Q: What does r2SCAN+rVV10 give for the SrO (100) (Fm-3m)/ZrO2 (100) (P4_2/nmc) interface, coincidence cell 4?
A: The work of separation per unit area is 1.03 J/m², the shortest interatomic distance across the interface is 2.08 Å and the interface dipole potential step ΔV is -1.49 eV.

Q: What does r2SCAN+rVV10 give for F-43m BN(110) on Pbcn CaB2O4(101)?
A: The work of separation per unit area is 1.18 J/m², the shortest interatomic distance across the interface is 1.49 Å and the interface dipole potential step ΔV is 0.78 eV.

Q: What does r2SCAN+rVV10 give for the VTc (100) (Pm-3m)/AgGaSe2 (101) (I-42d) interface (remark: this method failed a lab check: work of separation)?
A: The work of separation per unit area is 2.65 J/m².

Task: estimate the r2SCAN+rVV10 result for the W2C (010) (Pbcn)/CuSe2 (010) (Pnnm) interface.
Answer: work of separation per unit area 2.79 J/m², shortest interatomic distance across the interface 2.06 Å and contact potential Vc -0.46 eV

Task: estimate the r2SCAN+rVV10 result for the BaPd (010) (Cmcm)/La (111) (Fm-3m) interface.
Answer: work of separation per unit area 0.896 J/m², shortest interatomic distance across the interface 2.79 Å and contact potential Vc -1.25 eV

Task: estimate the r2SCAN+rVV10 result for Ta (110) deposited on Nb2O5 (111) (remark: this method failed its lab check).
Answer: interface separation energy 2.85 J/m², interfacial work of adhesion (bounded above by 2γ of the metal) 2.85 J/m² and equilibrium contact angle 90 deg

Task: estimate the r2SCAN+rVV10 result for F-43m GaN(110) on P31c Si3N4(10-10).
Answer: work of separation per unit area 2.77 J/m², shortest interatomic distance across the interface 1.71 Å and interface dipole potential step ΔV 0.44 eV

Task: estimate the r2SCAN+rVV10 result for the Ca2Ta2O7 (110) (Fd-3m)/InP (110) (F-43m) interface.
Answer: work of separation per unit area 0.407 J/m², shortest interatomic distance across the interface 2.18 Å and interface dipole potential step ΔV -0.202 eV

Q: What does r2SCAN+rVV10 give for the Cu2SiSe3 (010) (Cc)/PbSe (110) (Fm-3m) interface?
A: The work of separation per unit area is 0.55 J/m², the shortest interatomic distance across the interface is 2.31 Å and the interface dipole potential step ΔV is 1.09 eV.

Q: What does r2SCAN+rVV10 give for the TaO2 (100) (P4_2/mnm)/BN (0001) (P6_3/mmc) interface (remark: this method failed a lab check: work of separation)?
A: The work of separation per unit area is 0.25 J/m².

Q: What does r2SCAN+rVV10 give for the Al5C3N (0001) (P6_3/mmc)/InGaAs2 (112) (P-4m2) [zincblende (110)] interface?
A: The work of separation per unit area is 0.42 J/m², the shortest interatomic distance across the interface is 2.51 Å and the interface dipole potential step ΔV is -0.36 eV.

Task: estimate the r2SCAN+rVV10 result for the Sr2Ru3O10 (100) (C2/m)/AlGa3N4 (010) (Cm) [wurtzite (11-20)] interface (remark: this method failed a lab check: work of separation).
Answer: work of separation per unit area 0.93 J/m²

Q: What does r2SCAN+rVV10 give for Fm-3m CaSe(100) on Fm-3m Li2Se(111)?
A: The work of separation per unit area is 0.412 J/m², the shortest interatomic distance across the interface is 2.56 Å and the interface dipole potential step ΔV is 0.289 eV.

Q: What does r2SCAN+rVV10 give for the KAuO2 (010) (Pmmm)/CaNb2O4 (100) (Pbcm) interface?
A: The work of separation per unit area is 1.68 J/m², the shortest interatomic distance across the interface is 2.00 Å and the interface dipole potential step ΔV is -1.90 eV.

Q: What does r2SCAN+rVV10 give for the Ca2Pt3O8 (0001) (R-3m)/RbMnF3 (111) (Pm-3m) interface?
A: The work of separation per unit area is 1.53 J/m², the shortest interatomic distance across the interface is 2.19 Å and the interface dipole potential step ΔV is -3.34 eV.

Q: What does r2SCAN+rVV10 give for the HgF2 (110) (Fm-3m)/GaAs (110) (F-43m) interface?
A: The work of separation per unit area is 2.01 J/m² and the shortest interatomic distance across the interface is 1.84 Å.

Task: estimate the r2SCAN+rVV10 result for Zn (0001) deposited on ThO2 (111) (remark: this method failed a lab check: a work of adhesion's change between two substrates).
Answer: interface separation energy 0.72 J/m², interfacial work of adhesion (bounded above by 2γ of the metal) 0.72 J/m² and equilibrium contact angle 76 deg

Q: What does r2SCAN+rVV10 give for the Zr3GeO8 (001) (I-42m)/ScN (100) (Fm-3m) interface?
A: The work of separation per unit area is 1.56 J/m², the shortest interatomic distance across the interface is 2.03 Å and the interface dipole potential step ΔV is 1.62 eV.

Task: estimate the r2SCAN+rVV10 result for CoAl (110) deposited on polar orthorhombic hafnia-structured ZrO2 (110) (remark: this method failed a lab check: a work of adhesion's change between two substrates).
Answer: interface separation energy 1.89 J/m², interfacial work of adhesion (bounded above by 2γ of the metal) 1.89 J/m² and equilibrium contact angle 107 deg

Q: What does r2SCAN+rVV10 give for C2/m CuAl(001) on Fm-3m Pd(111), fit 4?
A: The work of separation per unit area is 4.01 J/m², the shortest interatomic distance across the interface is 2.32 Å and the contact potential Vc is -1.28 eV.

Q: What does r2SCAN+rVV10 give for the Pt (110) (Fm-3m)/YSF (0001) (P6_3/mmc) interface, coincidence cell 3 (remark: this method failed a lab check: work of separation)?
A: The work of separation per unit area is 0.434 J/m².

Q: What does r2SCAN+rVV10 give for I41/amd Sn(100) on P63/mmc MnSb(10-10)?
A: The work of separation per unit area is 0.96 J/m², the shortest interatomic distance across the interface is 2.73 Å and the contact potential Vc is -0.62 eV.

Q: What does r2SCAN+rVV10 give for the ZrO2 (100) (P4_2/nmc)/PbSe (110) (Fm-3m) interface?
A: The work of separation per unit area is 0.812 J/m², the shortest interatomic distance across the interface is 2.36 Å and the interface dipole potential step ΔV is -0.953 eV.

Task: estimate the r2SCAN+rVV10 result for Ba (110) deposited on Ti2N (110).
Answer: interface separation energy 1.73 J/m², interfacial work of adhesion (bounded above by 2γ of the metal) 0.80 J/m², equilibrium contact angle 0 deg and interlayer distance at the interface 2.34 Å